{"formula": "triclinic Au3 In1 Pd7", "sg": "P1, no. 1", "xc": "r²SCAN", "volume of the conventional unit cell [Å³]": 175.8, "number of formula units Z": 1}
{"formula": "monoclinic Ge1 In2 Li2 Se6", "sg": "Cc, no. 9", "xc": "B3LYP", "volume of the conventional unit cell [Å³]": 1248, "number of formula units Z": 4}
{"formula": "orthorhombic Ag2 Cd1 S2 Se2 Sn1", "sg": "Fmm2, no. 42", "xc": "PET-MAD-S 1.6 (machine-learned potential)", "volume of the conventional unit cell [Å³]": 839.4, "number of formula units Z": 4, "volume per atom [Å³]": 26.23}
{"formula": "orthorhombic Cl1 H1 O1 Ti1", "sg": "Pmm2, no. 25", "xc": "BLYP", "volume of the conventional unit cell [Å³]": 55.25, "number of formula units Z": 1}
{"formula": "SiC2", "sg": "P-3m1", "xc": "r²SCAN", "volume of the conventional unit cell (Z = 2) [Å³]": 54.81}
{"formula": "cubic Ir1 Na1 O6 Rb2", "sg": "Fm-3m, no. 225", "xc": "r²SCAN", "volume of the conventional unit cell [Å³]": 599.6, "number of formula units Z": 4}
{"formula": "tetragonal Ca2 Sr1 Zn1", "sg": "P4mm, no. 99", "xc": "HSE", "volume of the conventional unit cell [Å³]": 148.4, "number of atoms in the cell": 4, "volume per atom [Å³]": 37.11}
{"formula": "γ-titanium monoaluminide", "sg": "P4/mmm, no. 123", "xc": "revPBE", "volume of the conventional unit cell [Å³]": 33.05, "number of formula units Z": 1}